{"compound": "YPaFe4", "space_group": "F-43m", "method": "r2SCAN meta-GGA", "bulk modulus [GPa]": 104}
{"compound": "Ba4Zr3TiO12", "space_group": "P4/mmm", "system": "n-type conduction", "method": "r2SCAN+SOC", "Seebeck coefficient at 900 K (doping 1e+18 per cm³) [μV/K]": -572, "Seebeck coefficient at 900 K (doping 1e+19 per cm³) [μV/K]": -374, "Seebeck coefficient at 900 K (doping 1e+20 per cm³) [μV/K]": -177}
{"compound": "Hf3Zr2TiAu3Cu3", "space_group": "Cmm2", "method": "r2SCAN meta-GGA", "mean distance from Zr to its 14 nearest neighbours [Å]": 3.098}
{"compound": "Yb3Ge5 deposited on gallium nitride (0001)", "method": "r2SCAN with HSE06 band edges", "remark": "this method failed its lab check", "electron barrier [eV]": 1.92, "hole barrier [eV]": 1.23}
{"compound": "HfSnO4", "space_group": "I-4m2", "method": "r2SCAN meta-GGA", "electronic permittivity": 3.81, "ionic permittivity": 6.30, "refractive index": 1.95, "birefringence": 0.014, "reflectance below the gap": 0.104, "electronic polarisability [Å³ per formula unit]": 9.62}
{"compound": "Cu2BeSnS4", "space_group": "I-42m", "method": "r2SCAN meta-GGA", "mean Bader basin volume (Cu) [Å³]": 13.5, "mean Bader basin volume (Be) [Å³]": 2.1, "mean Bader basin volume (Sn) [Å³]": 18.2, "mean Bader basin volume (S) [Å³]": 24.8}
{"compound": "ZnInGaS4", "space_group": "I-4", "method": "r2SCAN meta-GGA", "quadrupole coupling size (In) [MHz]": 29.5, "highest NQR line (In) [MHz]": 4.91, "field gradient Vzz (Ga) [×10²¹ V/m²]": 0.38, "field gradient's asymmetry (Ga)": 0.00, "quadrupole coupling size (Ga) [MHz]": 1.56, "highest NQR line (Ga) [MHz]": 0.782}
{"compound": "EuCa2Sn4", "space_group": "Immm", "method": "MACE-MPA-0 (machine-learned potential)", "volume [Å³/atom]": 30.8}
{"compound": "K3SrNb2Mo2O12", "space_group": "Fdd2", "system": "double counting: following, bands: pbesol, kelvin: 600", "method": "PBEsol+DMFT at 600 K, paramagnetic", "paramagnet's gap by DMFT [eV]": 0.0, "mass enhancement by DMFT": 1.40, "electronic heat capacity coefficient γ by DMFT, per formula unit [mJ/(mol K²)]": 23.0, "paramagnet's largest lasting local moment along one axis by DMFT [μB]": 0.43, "largest instantaneous local moment along one axis by DMFT [μB]": 1.69}
{"compound": "Al3AsSb2", "space_group": "P3m1", "method": "PET-MAD-S 1.6 (machine-learned potential)", "volume [Å³/atom]": 27.3}
{"compound": "La4BiPS2", "space_group": "P2/m", "method": "r2SCAN+rVV10", "width of hyperbolic range [eV]": 0.00, "mean interband ε2 from 800 to 2500 nm": 6.7}
{"compound": "Y2RuPdAl4", "space_group": "Amm2", "method": "r2SCAN meta-GGA", "remark": "metallic, and in good metals electrons carry most of the heat", "bulk over shear modulus": 2.23, "longitudinal sound speed [km/s]": 5.19, "transverse sound speed [km/s]": 2.75, "mean sound speed [km/s]": 3.07, "Debye temperature [K]": 343, "minimum lattice thermal conductivity [W/(m K)]": 0.83}
{"compound": "Ni2Cu", "space_group": "I4_1/amd", "system": "(001) surface, 10.5 Å slab", "method": "r2SCAN+rVV10", "density of states within about 0.2 eV of the Fermi level [states/eV per atom]": 0.902, "largest spin moment on one atom [μB]": 0.707}
{"compound": "Ta2BeP", "space_group": "P2_1/m", "method": "r2SCAN meta-GGA", "mean interband ε2 from 800 to 2500 nm": 32}
{"compound": "Zr4AuC2As", "space_group": "P-6m2", "method": "r2SCAN meta-GGA", "mean Bader basin volume (Zr) [Å³]": 13.2, "mean Bader basin volume (Au) [Å³]": 27.1, "mean Bader basin volume (C) [Å³]": 15.4, "mean Bader basin volume (As) [Å³]": 23.4}
{"compound": "Pbca ZnSb(001) on R-3m SnSb2Te4(0001)", "method": "r2SCAN+rVV10", "work of separation [J/m²]": 0.228, "shortest distance across [Å]": 2.82, "interface dipole [eV]": 0.218}